Calculated properties

| crystal | space group | method | result |
|---|---|---|---|
| Sn2TiS4Se2 | C2/m, #12 | r²SCAN+D3(BJ) | volume of the conventional unit cell (Z = 2) 413.7 Å³ |
| HfTiRe | Imma, #74 | r2SCAN | volume of the conventional unit cell 211.1 Å³; number of formula units Z 4 |
| Ca3AlN3 | P4/mmm | MACE-MPA-0 (machine-learned potential) | volume of the conventional unit cell (7 atoms) 115.6 Å³ |
| Hg2Zn2Se3Te | C2, #5 | HSE06 | volume of the conventional unit cell 439.6 Å³; number of atoms in the cell 16 |
| Tm8CAs6 | Fm-3m, #225 | r2SCAN | volume of the conventional unit cell 1430 Å³; number of atoms in the cell 60 |
| sudburyite (PdSb) | - | PET-OMat-S (machine-learned potential) | volume of the conventional unit cell (Z = 2) 84.27 Å³ |
| KIF6 | R-3 | vdW-DF-cx | volume of the conventional unit cell (hexagonal axes) 404.4 Å³; number of atoms in the cell 24; volume per atom 16.85 Å³ |
| rock salt GaP | - | SG4 | volume of the conventional unit cell 130.2 Å³; number of formula units Z 4 |
| Ba2Sr2Sn15 | R-3m | r2SCAN | volume of the conventional unit cell (hexagonal axes) 1776 Å³; number of atoms in the cell 57; volume per atom 31.16 Å³ |
| HfZr3Pb2As2 | P3m1 | optB86b-vdW | volume of the conventional unit cell 180.5 Å³; number of formula units Z 1 |
| ZnSe6 | C2 | r²SCAN+rVV10 | volume of the conventional unit cell 340.3 Å³; number of formula units Z 2 |
| CdZn3Se4 | Pmm2, #25 | LDA | volume of the conventional unit cell 183.9 Å³; number of formula units Z 1 |
| CsInCl2 | R-3m, #166 | r2SCAN | volume of the conventional unit cell (hexagonal axes) 449.9 Å³; number of atoms in the cell 12 |
| VPd2 | Cmcm | PBEsol | volume of the conventional unit cell (Z = 4) 167.6 Å³ |
| V3Cr2Rh | P4/mmm, #123 | r2SCAN | volume of the conventional unit cell 78.00 Å³; number of atoms in the cell 6; volume per atom 13.00 Å³ |
| CsGaC9Te2 | Fmmm | LDA | volume of the conventional unit cell (Z = 8) 1890 Å³ |